Computed values

Crystal; Space group; Theory; Result
Sc₂Fe₃Sn; P6₃/mmc, no. 194; r2SCAN; "field gradient Vzz (Sn) -5.57 ×10²¹ V/m²; field gradient's asymmetry (Sn) 0.00"
Cs2Mg5Sn3; I4/mmm; r2SCAN; "field gradient Vzz (Cs) 0.58 ×10²¹ V/m²; field gradient's asymmetry (Cs) 0.00; quadrupole coupling size (Cs) 0.048 MHz; highest NQR line (Cs) 0.010 MHz"